First-principles data

- Sc₃Zr₃NiTe₂ (P6̄2m): r2SCAN unit-cell volume 194.7 Å³, number of formula units Z 1
- (NO)(PF6) (P212121): r2SCAN+rVV10 unit-cell volume (Z = 4) 420.1 Å³, volume per atom 11.67 Å³
- Mg₂RhAl₃ (R3̄m): r2SCAN unit-cell volume (hexagonal axes) 299.3 Å³, number of atoms in the cell 18, volume per atom 16.63 Å³
- CdHgS₂ (I4̄2d): HSE06 unit-cell volume 411.6 Å³, number of formula units Z 4
- RhAl₂ (P6̄2m): r2SCAN+SOC unit-cell volume 128.3 Å³, number of formula units Z 3
- CoNi₃Si₈ (Pm3̄m): r2SCAN unit-cell volume 153.1 Å³, number of atoms in the cell 12
- SrCaMg₄O₆ (C2): PBEsol unit-cell volume 275.2 Å³, number of formula units Z 2
- Zn₃Al₂O₆ (R3m): SevenNet-l3i5 (machine-learned potential) unit-cell volume (hexagonal axes, 33 atoms) 359.5 Å³, volume per atom 10.90 Å³